Calculated properties

At the r2SCAN+rVV10 shifted to the HSE06 gap level, La<sub>2</sub>I<sub>5</sub>Cl [Pm] shows a photon energy hν at the 1 per micron onset of direct absorption of 3.50 eV, a calculated optical absorption onset relative to E<sub>g</sub> of 0.22 eV, a photon energy hν at the 10 per micron onset of direct absorption of 3.72 eV, a direct contribution to the absorption coefficient at 589 nm of 0.00 per μm and a η<sub>max</sub> of an ideal 0.5 μm thick solar cell (direct transitions only) of 1.3 %. At the r2SCAN shifted to the HSE06 gap level, rubidium neodymium tetraphosphate (RbNdP<sub>4</sub>O<sub>12</sub>) [P2<sub>1</sub>/c] (remark: 4f levels left out) shows a photon energy hν at the 1 per micron onset of direct absorption of 7.96 eV, a calculated optical absorption onset relative to E<sub>g</sub> of 0.48 eV, a photon energy hν at the 10 per micron onset of direct absorption of 8.28 eV, a direct contribution to the absorption coefficient at 589 nm of 0.00 per μm and a η<sub>max</sub> of an ideal 0.5 μm thick solar cell (direct transitions only) of 0.0 %. At the r2SCAN+rVV10 shifted to the HSE06 gap level, NaAgPb<sub>2</sub>Cl<sub>6</sub> [R3] shows a photon energy hν at the 1 per micron onset of direct absorption of 4.71 eV, a calculated optical absorption onset relative to E<sub>g</sub> of 0.04 eV, a photon energy hν at the 10 per micron onset of direct absorption of 4.77 eV, a direct contribution to the absorption coefficient at 589 nm of 0.00 per μm and a η<sub>max</sub> of an ideal 0.5 μm thick solar cell (direct transitions only) of 0.0 %. At the r2SCAN+U shifted to the HSE06 gap level, CsCaTiF6 [C2/m] shows a photon energy hν at the 1 per micron onset of direct absorption of 3.37 eV, a calculated optical absorption onset relative to E<sub>g</sub> of 0.05 eV, a photon energy hν at the 10 per micron onset of direct absorption of 3.39 eV, a direct contribution to the absorption coefficient at 589 nm of 0.00 per μm and a η<sub>max</sub> of an ideal 0.5 μm thick solar cell (direct transitions only) of 0.9 %.